{"compound": "AuAlS2", "space_group": "R-3m", "method": "MACE-MPA-0+D3(BJ) (machine-learned potential)", "unit cell volume (hexagonal axes, 12 atoms) [Å³]": 228.8}
{"compound": "ZnCdBi4O12", "space_group": "Pm", "method": "r2SCAN", "volume of the unit cell (18 atoms) [Å³]": 248.3}
{"compound": "TlSe-type InGaSe2", "method": "MS2", "unit cell volume (16 atoms) [Å³]": 403.5}
{"compound": "Sr3CdNb2O9", "space_group": "P-3m1", "method": "r2SCAN+rVV10", "unit cell volume [Å³]": 206.6, "number of atoms in the cell": 15}